Simulation summary

formula, space group, functional, result
Bi2TeSe2, "C2/m, No. 12", PBE+D3(BJ), volume of the unit cell (Z = 4) 598.2 Å³
NaLi2Rh3S6, "R-3, No. 148", SOGGA, cell volume (hexagonal axes) 576.3 Å³; number of formula units Z 3
Ti3Au, I4/mmm, OFR2, volume of the conventional unit cell 131.3 Å³; number of atoms in the cell 8; volume per atom 16.41 Å³
Rb3O, "P6_3/mcm, No. 193", optB86b-vdW, unit cell volume (Z = 2) 394.4 Å³
Mn3PtAs, "P-4m2, No. 115", r2SCAN meta-GGA, conventional cell volume 98.24 Å³; number of formula units Z 1
Tl2Hg3Se4, "C2/c, No. 15", r2SCAN+rVV10, volume of the conventional unit cell 997.9 Å³; number of formula units Z 4
KBaAlO3, "Cc, No. 9", r2SCAN meta-GGA, volume of the conventional unit cell 372.7 Å³; number of atoms in the cell 24; volume per atom 15.53 Å³
defect chalcopyrite mercury indium selenide, -, SevenNet-0+D3(BJ) (machine-learned potential), volume of the unit cell 398.1 Å³; number of atoms in the cell 14
trizinc dinitride, "P-3m1, No. 164", r2SCAN meta-GGA, volume of the conventional unit cell 54.75 Å³; number of formula units Z 1
La2YScO6, "P3m1, No. 156", GGA-PBE, conventional cell volume (Z = 1) 146.8 Å³
Si3Ge5, "Pmm2, No. 25", PET-OMat-S (machine-learned potential), cell volume V 179.1 Å³; number of formula units Z 1
Pb3ZrSn2O9, "P4/mmm, No. 123", GGA-PBEsol, conventional cell volume (Z = 1) 206.6 Å³
LiMgF3, "Pm-3m, No. 221", SevenNet-l3i5 (machine-learned potential), cell volume V (5 atoms) 59.71 Å³
CaAgSi3, "I4mm, No. 107", HSE06 hybrid DFT, unit cell volume 188.2 Å³; number of formula units Z 2
Cu4B9Se9, "P-1, No. 2", r2SCANh, unit cell volume (44 atoms) 908.2 Å³
NiPd3, "I4/mmm, No. 139", r2SCAN meta-GGA, unit cell volume (Z = 2) 112.1 Å³